Calculated properties

Calculations on YAgSeS (Cmm2) with r²SCAN yield a ΔE<sub>f</sub> of -1.49 eV/atom.
Calculations on In5 Pt1 (I4/mcm, tetragonal) with r²SCAN yield a 400–700 nm absorption cross section per volume of a sphere in water in the small-particle limit of 8.2 μm²/μm³ and a 700–1350 nm absorption cross section per volume of a sphere in water in the small-particle limit of 2.1 μm²/μm³.
With r²SCAN, we obtain for B6 Co12 Tm1 (R-3m, rhombohedral) an incompressibility of 218 GPa.
With r²SCAN, we obtain for Ge2 Y3 (P4/mbm, tetragonal) a density of 5.59 g/cc.
With r²SCAN, we obtain for GaAsO3 (R3m) a m<sub>e</sub>* of 0.37 m_e.
With PBEsol+DMFT, we obtain for MgTaRuPt (F-43m) a largest persistent d-electron local moment in the paramagnet of 0.172 Bohr magnetons, an instantaneous d-shell moment (maximum over sites) of 1.435 Bohr magnetons and an effective mass enhancement of 1.096.
With PBEsol with spin–orbit coupling, we obtain for Cr3Si-type Zr<sub>3</sub>Hg a superconducting T<sub>c</sub> for a Coulomb pseudopotential of 0.10 of 0.00 K and a superconducting T<sub>c</sub> for a Coulomb pseudopotential of 0.16 of 0.00 K.
Calculations on C<sub>40</sub>H<sub>26</sub>K<sub>2</sub>O<sub>8</sub> (C2/c, monoclinic) with r2SCAN+rVV10 yield a mean K Bader volume of 20.0 Å³, a mean H Bader volume of 5.2 Å³, a mean C Bader volume of 9.8 Å³ and a mean O Bader volume of 17.1 Å³.
Calculations on K2 Se4 Tb1 Y1 (P2/m, monoclinic) with r2SCAN+rVV10 (remark: 4f levels left out) yield a calculated VBM–CBM gap of 2.24 eV.
With r2SCAN+rVV10 with HSE06 band edges, we obtain for a substitutional Li impurity at the Cd site in Cd1 Mg1 Se1 Te1 (R3m, rhombohedral) a (0/-) thermodynamic transition level above the valence band edge of 0.11 eV and a (0/-) thermodynamic transition level below the conduction band edge of 1.72 eV.
With HSE06 with spin–orbit coupling, we obtain for electrons in BiGaO2S (P4mm) a maximum S²σ/τ at 300 K of 3.1 ×10¹⁰ W/(m K² s), a maximum S²σ/τ at 600 K of 9.4 ×10¹⁰ W/(m K² s) and a maximum S²σ/τ at 900 K of 18 ×10¹⁰ W/(m K² s).
Calculations on holes in H8 Li3 N4 Na1 (I-4, tetragonal) with r2SCAN with spin–orbit coupling (remark: The holes are so heavy that they may hop rather than move in bands, which the calculation assumes) yield a maximum S²σ/τ at 300 K of 27 ×10¹⁰ W/(m K² s), a maximum S²σ/τ at 600 K of 37 ×10¹⁰ W/(m K² s) and a maximum S²σ/τ at 900 K of 37 ×10¹⁰ W/(m K² s).